DFT results

| compound | symmetry | method | result |
|---|---|---|---|
| rhombohedral Sb | R-3m | PET-OMAD-S (machine-learned potential) | conventional cell volume (hexagonal axes, 6 atoms) 178.6 Å³ |
| monoclinic Hf15Ge16 | Cm | PBEsol | conventional cell volume (62 atoms) 1132 Å³ |
| Hf2NiIr5 | Pbam | r2SCAN | cell volume V (16 atoms) 239.2 Å³ |
| rhombohedral MnCdO2 | R-3m | r2SCAN+U | conventional cell volume (hexagonal axes, Z = 6) 288.0 Å³; volume per atom 12.00 Å³ |
| ilmenite BiNaO3 | - | optB86b-vdW | unit cell volume (hexagonal axes) 437.7 Å³; number of atoms in the cell 30 |
| orthorhombic VCsTe3 | C222_1 | TM | unit cell volume (Z = 4) 659.6 Å³ |
| α-SnS | Pnma | r2SCAN+rVV10 | conventional cell volume (8 atoms) 197.1 Å³; volume per atom 24.63 Å³ |
| In4BiSb2Se | I-42m | PBEsol | cell volume (16 atoms) 563.3 Å³ |
| tetragonal IrMo | P4/mmm | optPBE-vdW | volume of the conventional unit cell 30.31 Å³; number of formula units Z 1 |
| hexagonal Sc2S | P6_3mc | LDA | cell volume (6 atoms) 116.4 Å³ |
| tetragonal BiLaO2I2 | P4mm | HSE06+D3 | conventional cell volume 155.4 Å³; number of atoms in the cell 6 |
| monoclinic Hg3K6O | C2/m | LDA | cell volume V 664.0 Å³; number of formula units Z 2; volume per atom 33.20 Å³ |
| tetragonal ZnLiPS4 | I-4 | PBEsol | unit cell volume (Z = 2) 292.8 Å³ |
| orthorhombic Ni4Zr3Si3Ge | Imm2 | r2SCAN | unit cell volume (22 atoms) 315.5 Å³ |
| trigonal Cr2Ag7F9 | P-3 | r2SCAN | conventional cell volume 267.5 Å³; number of atoms in the cell 18 |
| orthorhombic Cd2Mg3O5 | Immm | PBEsol | unit cell volume 217.3 Å³; number of formula units Z 2 |